Computed values

compound, space group, theory, intrinsic thermopower at 600 K [μV K⁻¹], intrinsic thermopower at 900 K [μV K⁻¹]
Zr2TiPd4Sb4, I-42m, HSE06 + spin-orbit coupling, 34, -5